DFT results

calcite-type GaBO3 in R-3c, temperature: 300, mass of: Ga, mass: 27.0 / Boltzmann equation in r²SCAN, with Ga's mass set to 27 / orientation-averaged phonon thermal conductivity at 300 K from the Boltzmann transport equation using r²SCAN and a modified mass for one element 28.06 W/mK / largest principal value of the r2SCAN BTE lattice thermal conductivity tensor at 300 K with the mass of one element artificially altered 28.49 W/mK / κ_lat along the lowest-conductivity axis (T = 300 K, BTE, r²SCAN, mass of one atomic species changed) 27.85 W/mK / κ_lat anisotropy ratio (max/min) at 300 K from the r2SCAN phonon BTE with mass substitution on a single element 1.02 / κ_lat (avg., isotopically pure, 300 K, r2SCAN-BTE, mass of one element modified) 28.58 W/mK / mean relative phonon linewidth at 300 K (BTE, r2SCAN, one element's mass changed) 0.78 %
chalcopyrite CuAlS2 in I-42d, temperature: 300, mass of: Cu, mass: 27.0 / Boltzmann equation in r²SCAN, with Cu's mass set to 27 / orientation-averaged phonon thermal conductivity at 300 K from the Boltzmann transport equation using r²SCAN and a modified mass for one element 13.11 W/mK / largest principal value of the r2SCAN BTE lattice thermal conductivity tensor at 300 K with the mass of one element artificially altered 13.64 W/mK / κ_lat along the lowest-conductivity axis (T = 300 K, BTE, r²SCAN, mass of one atomic species changed) 12.85 W/mK / κ_lat anisotropy ratio (max/min) at 300 K from the r2SCAN phonon BTE with mass substitution on a single element 1.06 / κ_lat (avg., isotopically pure, 300 K, r2SCAN-BTE, mass of one element modified) 13.16 W/mK / mean relative phonon linewidth at 300 K (BTE, r2SCAN, one element's mass changed) 1.84 %
BaCa2O3 in P-3m1, temperature: 300, mass of: Ca, mass: 87.6 / Boltzmann equation in r²SCAN, with Ca's mass set to 87.6 / orientation-averaged phonon thermal conductivity at 300 K from the Boltzmann transport equation using r²SCAN and a modified mass for one element 4.00 W/mK / largest principal value of the r2SCAN BTE lattice thermal conductivity tensor at 300 K with the mass of one element artificially altered 4.30 W/mK / κ_lat along the lowest-conductivity axis (T = 300 K, BTE, r²SCAN, mass of one atomic species changed) 3.85 W/mK / κ_lat anisotropy ratio (max/min) at 300 K from the r2SCAN phonon BTE with mass substitution on a single element 1.12 / κ_lat (avg., isotopically pure, 300 K, r2SCAN-BTE, mass of one element modified) 4.02 W/mK / mean relative phonon linewidth at 300 K (BTE, r2SCAN, one element's mass changed) 4.18 %